r2SCAN meta-GGA run on ZrB12 (Fm-3m) finished: specific heat at 300 K = 0.766 J/(g K), electrons part of heat capacity = 1 J/(mol K)
r2SCAN meta-GGA run on Rb (Fddd) finished: energy above hull = 61 meV/atom, cohesive energy = 0.69 eV/atom, states at Fermi level = 0.89 per eV per atom, unenhanced Sommerfeld coefficient = 2.10 mJ/(mol K²), density = 1.46 g/cm³ [observed: Rb (Im-3m): cohesive energy 82 kJ/mol (sublimation energy), Sommerfeld coefficient 2.41 mJ/(mol K²) (low-temperature calorimetry), density 1.53 g/cm³ (at STP)]
PBEsol+DMFT run on CoCu5Al4 (C2/m) finished: electronic heat capacity coefficient γ = 20.81 mJ/(mol K²)
PBEsol+DMFT run on Ti3VFe4 (P4/mmm) finished: electronic heat capacity coefficient γ = 23.008 mJ/(mol K²)
r2SCAN meta-GGA run on CeFe2Si2 (I4/mmm) finished: energy above hull = 0.0 meV/atom, cohesive energy = 5.04 eV/atom, states at Fermi level = 0.53 per eV per atom, unenhanced Sommerfeld coefficient = 6.25 mJ/(mol K²), density = 6.22 g/cm³
r2SCAN meta-GGA run on LaMgNiSn2 (P4/nmm) finished: energy above hull = 0.0 meV/atom, cohesive energy = 3.99 eV/atom, states at Fermi level = 0.37 per eV per atom, unenhanced Sommerfeld coefficient = 4.40 mJ/(mol K²), density = 6.59 g/cm³, formation energy with spin-orbit coupling = -0.630 eV/atom
ab initio molecular dynamics (r²SCAN, at a learned potential's melting point) run on PrRhGe3 (I4mm) finished: heat of fusion by ab initio dynamics = 152.0 kJ/mol, change of volume on melting = 8.7 %, volume of the crystal at the calculated melting point, by ab initio dynamics = 20.64 Å³ per atom, density of the melt at the calculated melting point, by ab initio dynamics = 6.83 g/cm³, mean diffusion coefficient of the melt's atoms at the calculated melting point, by ab initio dynamics = 2.0 10⁻⁵ cm²/s, density of states at the Fermi level of the melt at the calculated melting point, by ab initio dynamics = 0.52 per eV and atom
r²SCAN+U run on rhombohedral perovskite LaCoO3 finished: isochoric heat capacity (50 K) = 15.0 J/(mol K), isochoric heat capacity (100 K) = 42.0 J/(mol K), isochoric heat capacity (200 K) = 80.5 J/(mol K), isochoric heat capacity (298 K) = 99.5 J/(mol K), isochoric heat capacity (600 K) = 117.0 J/(mol K), isochoric heat capacity (1000 K) = 122.0 J/(mol K) [observed: heat capacity 106 J/(mol K) (298 K)]
r2SCAN meta-GGA run on SrHfGeO5 (C2/c) finished: isochoric heat capacity (50 K) = 29.6 J/(mol K), isochoric heat capacity (100 K) = 71.2 J/(mol K), isochoric heat capacity (200 K) = 124.8 J/(mol K), isochoric heat capacity (298 K) = 152.8 J/(mol K), isochoric heat capacity (600 K) = 184.0 J/(mol K), isochoric heat capacity (1000 K) = 193.6 J/(mol K)
r²SCAN+rVV10 run on K2PrBr5 (Pnma) finished: isochoric heat capacity (50 K) = 107.2 J/(mol K), isochoric heat capacity (100 K) = 165.6 J/(mol K), isochoric heat capacity (200 K) = 189.6 J/(mol K), isochoric heat capacity (298 K) = 195.2 J/(mol K), isochoric heat capacity (600 K) = 198.4 J/(mol K), isochoric heat capacity (1000 K) = 199.2 J/(mol K)
r2SCAN meta-GGA run on La3AsO3 (C2/m) finished: isochoric heat capacity (50 K) = 46.9 J/(mol K), isochoric heat capacity (100 K) = 95.2 J/(mol K), isochoric heat capacity (200 K) = 140.0 J/(mol K), isochoric heat capacity (298 K) = 156.1 J/(mol K), isochoric heat capacity (600 K) = 169.4 J/(mol K), isochoric heat capacity (1000 K) = 172.9 J/(mol K)
r2SCAN meta-GGA run on BaPd6Ag6 (Immm) finished: energy above hull = 18 meV/atom, cohesive energy = 3.57 eV/atom, states at Fermi level = 0.35 per eV per atom, unenhanced Sommerfeld coefficient = 10.7 mJ/(mol K²), density = 10 g/cm³
PBEsol+DMFT run on Ti3Ge (Pm-3n) finished: electronic heat capacity coefficient γ = 18.128 mJ/(mol K²)
r2SCAN meta-GGA run on ErCo4B (P6/mmm) finished: energy above hull = 46 meV/atom, states at Fermi level = 0.57 per eV per atom, unenhanced Sommerfeld coefficient = 8.10 mJ/(mol K²), density = 9.47 g/cm³, net moment without 4f moments = 4.5 μB per formula unit
PBEsol+DMFT run on Ag2CdVTe4 (I-42m) finished: electronic heat capacity coefficient γ = 31.520 mJ/(mol K²)
r2SCAN meta-GGA run on La2Ir4CuSn3 (P-4m2) finished: energy above hull = 61 meV/atom, cohesive energy = 5.57 eV/atom, states at Fermi level = 0.51 per eV per atom, unenhanced Sommerfeld coefficient = 12.1 mJ/(mol K²), density = 11.6 g/cm³, formation energy with spin-orbit coupling = -0.551 eV/atom